compound & symmetry & case & functional & remark & result \\
\hline
breyite (calcium metasilicate) & P-1, No. 2 & Li_Ca defect, 2i site at (0.41, 0.77, 0.35), under the growth conditions most favorable for the defect & r2SCAN with HSE06 band edges & - & defect formation energy of the +1 charge state for E_F at the valence band edge 1.79 eV; defect formation energy of the 0 charge state for E_F at the valence band edge 1.90 eV; defect formation energy of the -1 charge state for E_F at the valence band edge 3.51 eV \\
β-strontium cyanamide & - & Li_Sr defect, growth conditions most conducive to defect formation & r2SCAN with HSE06 band edges & further charges may be stable & defect formation energy of the 0 charge state for E_F at the valence band edge 2.93 eV; defect formation energy of the -1 charge state for E_F at the valence band edge 4.21 eV \\
tetragonal Ba2HO3Y & P4/nmm, No. 129 & V_H defect, growth conditions most conducive to defect formation & r2SCAN with HSE06 band edges & - & defect formation energy of the +1 charge state for E_F at the valence band edge -3.07 eV; defect formation energy of the 0 charge state for E_F at the valence band edge 0.13 eV; defect formation energy of the -1 charge state for E_F at the valence band edge 4.11 eV \\
orthorhombic Ba2O3Sr & Immm, No. 71 & H_i defect, growth conditions most conducive to defect formation & r2SCAN with HSE06 band edges & - & defect formation energy of the +1 charge state for E_F at the valence band edge -1.16 eV; defect formation energy of the -1 charge state for E_F at the valence band edge 4.40 eV \\